Calculated properties

At the GW (G₀W₀@r²SCAN) level, MnCrVO$_{4}$ (space group Imma) shows an abs(E$_{VBM}$↑ − E$_{VBM}$↓) of 0.95 eV, a magnitude of the conduction-band-edge exchange splitting of 1.04 eV, a quasiparticle residue at the top of the valence band of 0.64 and a Z$_{CBM}$ of 0.63.